DFT results

- trilithium arsenide (Li3As) (#225): PBEsol unit cell volume (16 atoms) 228.8 Å³
- Sn2Sc4C (#139): r2SCAN unit cell volume 296.2 Å³, number of atoms in the cell 14, volume per atom 21.16 Å³
- bismuth tetroxide (BiO2) (#15): r2SCAN unit cell volume 343.0 Å³, number of atoms in the cell 24
- ZnWN2 (P63mc): PET-OMat-S (machine-learned potential) unit cell volume (8 atoms) 86.62 Å³
- CuNiSr2P2 (#187): r2SCAN unit cell volume (Z = 1) 121.5 Å³, volume per atom 20.25 Å³
- VAu3Se4 (#215): HSE06 unit cell volume 222.2 Å³, number of atoms in the cell 8, volume per atom 27.78 Å³
- cadmium orthosilicate (Cd2SiO4) (#70): PBE unit cell volume 730.2 Å³, number of formula units Z 8
- ScCu2NaF8 (#12): r2SCAN+U unit cell volume 300.7 Å³, number of formula units Z 2
- Mn3Na2Cl8 (#166): PBE unit cell volume (hexagonal axes) 962.9 Å³, number of formula units Z 3, volume per atom 24.69 Å³
- B2 GaIr: r2SCAN unit cell volume (Z = 1) 27.80 Å³
- Sc2Al3 (P4/m): HISS+SOC unit cell volume (Z = 2) 186.9 Å³
- KNO (#12): r2SCANh unit cell volume (24 atoms) 379.4 Å³
- Ge3SiC4 (#156): GFN1-xTB (tight binding) (remark: doubtful: it relaxed to a cell whose proportions differ from the given one's by over 8%) unit cell volume 153.1 Å³, number of formula units Z 1
- zircon-type bismuth orthovanadate: r2SCANh unit cell volume (24 atoms) 340.8 Å³
- NbTaK2O6 (#123): PBEsol unit cell volume 126.7 Å³, number of atoms in the cell 10
- SnAl2SiO7 (#8): PBE unit cell volume 253.4 Å³, number of formula units Z 2